First-principles data

Formula	Functional	AMSET-calculated hole mobility μh at 600 K [cm² V⁻¹ s⁻¹]	Maximum p-type power factor at 600 K from AMSET [μW/(cm K²)]	Thermoelectric power from AMSET for 10¹⁹ holes/cm³ at 600 K [uV/K]	Peak p-type ZT at 600 K with an assumed lattice thermal conductivity	μh (AMSET, 600 K, second-best axis) [cm² V⁻¹ s⁻¹]	1/τ_POP (holes, pure crystal, 600 K) [per ps]
half-Heusler lithium zinc arsenide	AMSET without the carriers' screening of phonons (r²SCAN's bands fitted to HSE06's, with spin-orbit coupling)	49	25.2	348	0.64	49	84.2